With GGA-PBEsol, we obtain for InZr2C MAX phase in No. 194 a resistivity at 300 K of a square wire 8 nm wide of 21.0 μΩ cm.